Calculated properties

Crystal; Symmetry; Functional; Result
C15 ZrMn₂; -; PBE; "conventional cell volume (Z = 8) 345.8 Å³; volume per atom 14.41 Å³"
BiSb₅Se₉; P31m, No. 157; r2SCAN+D3(BJ); conventional cell volume (Z = 1) 418.0 Å³
Ba₂ZnWS₆; Fm3̄m, No. 225; PET-MAD-S 1.6 (machine-learned potential); conventional cell volume (40 atoms) 906.7 Å³
LiY2Zn8In; Pmmm; vdW-DF-C09; conventional cell volume (Z = 1) 208.0 Å³
Ag₅F; P3̄m1, No. 164; r2SCAN; "conventional cell volume 96.00 Å³; number of atoms in the cell 6; volume per atom 16.00 Å³"
TaO; R3̄m, No. 166; PBEsol; conventional cell volume (hexagonal axes, Z = 3) 65.10 Å³
Mg₃AsBr₃; Pm, No. 6; PBEsol; "conventional cell volume (7 atoms) 215.6 Å³; volume per atom 30.80 Å³"
spinel Yb₂CdS₄; -; optB88-vdW; "conventional cell volume 1394 Å³; number of atoms in the cell 56"
SrNbVO₆; C2, No. 5; r2SCAN; conventional cell volume (Z = 4) 533.9 Å³
Ir3Ge7-type Mo₃Sb₇; -; r2SCAN+rVV10; "conventional cell volume 880.8 Å³; number of formula units Z 4; volume per atom 22.02 Å³"
SrIr₂Si₂; Fddd, No. 70; r2SCAN; conventional cell volume (40 atoms) 771.2 Å³
Zr2Ni12P7; P-6; r2SCAN; "conventional cell volume (Z = 1) 246.8 Å³; volume per atom 11.75 Å³"
MgZn3Te4; Amm2; PET-OMat-S (machine-learned potential); "conventional cell volume 518.6 Å³; number of atoms in the cell 16"
Ti2Rh2GaAl; P-6m2; optPBE-vdW; "conventional cell volume 89.65 Å³; number of formula units Z 1"
Ga₂AlPAs₂; I4̄m2, No. 119; PET-MAD-S 1.6 (machine-learned potential); "conventional cell volume 263.6 Å³; number of atoms in the cell 12; volume per atom 21.97 Å³"
Ti3MoAl2; P-3m1; r2SCAN+SOC; "conventional cell volume 95.63 Å³; number of atoms in the cell 6"
cubic double perovskite Sr₂AlNbO₆; -; HSE06+D3; "conventional cell volume 457.2 Å³; number of atoms in the cell 40; volume per atom 11.43 Å³"
IrTe6I3; R-3c; rev-vdW-DF2; conventional cell volume (hexagonal axes, Z = 6) 2066 Å³
TiW₃Si₂; Fdd2, No. 43; r2SCAN; conventional cell volume (Z = 8) 697.4 Å³
GaAlAs₂; P3m1, No. 156; PBE+D3(BJ); "conventional cell volume 91.99 Å³; number of formula units Z 1"
Ba₃In₂O₆; I4/mmm, No. 139; r2SCAN; "conventional cell volume 382.4 Å³; number of formula units Z 2; volume per atom 17.38 Å³"
LiLaBi2O7; I-4m2; PW91; "conventional cell volume 354.2 Å³; number of atoms in the cell 22; volume per atom 16.10 Å³"
NbAlRu; Pmma; PET-OMAD-S (machine-learned potential); conventional cell volume (24 atoms) 367.0 Å³
PtRhAl₂; I4̄m2, No. 119; SevenNet-l3i5 (machine-learned potential); conventional cell volume (Z = 2) 114.9 Å³